Au3TiTe4 (#215) / r²SCAN+rVV10 / wavelength of the reflectance dip 480 nm / dip reflectivity R_dip 25 %
a-Ge0.4Te0.34Se0.26 / r²SCAN with HSE06's shift (remark: a learned potential made the glass) / index of refraction at 1550 nm 3.741
CsInO2 (#33) / r2SCAN meta-GGA / formation enthalpy -1.7 eV/atom
NZP (sodium dizirconium tris(phosphate)) / HSE06 hybrid DFT / calculated direct band gap 6.20 eV / calculated SOC-corrected band gap 6.20 eV
Y5Pd4Pt (P4/mmm) / r2SCAN meta-GGA / CIE L* 75 / redness (a*) 4 / color parameter b* 16 / CIELAB chroma C* 17
Rb2Mg2InCl7 (#139) / r²SCAN+rVV10 / volume per atom 26 A^3/atom
C15H11NOS2 (#2) / r²SCAN + SOC / r2SCAN+SOC band gap 2.34 eV
Nb3CrC2N2 (#156), on the lattice of Nb3MoC2N2 / MS-B86bl / calculated E_gap 0.0 eV
Fe2CoMn3 (#10), at 12 GPa / v2-sregTM / total magnetic moment per atom 0.0 μB per atom
Ba3Mo2O9 (R-3c) / r2SCAN meta-GGA / clamped-ion permittivity ε_∞ computed with the r2SCAN functional 4.19
Cd4TeS3 (#160), n-type carriers / r²SCAN + SOC (remark: The undoped crystal's own electrons and holes change the coefficient by 10 μV/K or more up to 10¹⁸ per cm³ at 300 K, up to 10¹⁹ at 600 K and up to 10¹⁹ at 900 K, and the second set's often at heavier doping and lower temperature too. Those values hang on the gap, and on giving electrons and holes the same relaxation time. r2SCAN usually makes a gap too narrow. HSE06 gives these bands a gap of 0.37 eV) / thermoelectric power at 600 K and a carrier density of 1e+18 cm⁻³ -52 μV K⁻¹ / thermoelectric power at 600 K and a carrier density of 1e+19 cm⁻³ -103 μV K⁻¹ / thermoelectric power at 600 K and a carrier density of 1e+20 cm⁻³ -53 μV K⁻¹
cubic perovskite RbPaO3 / HSE06 hybrid DFT / calculated E_gap 5.0 eV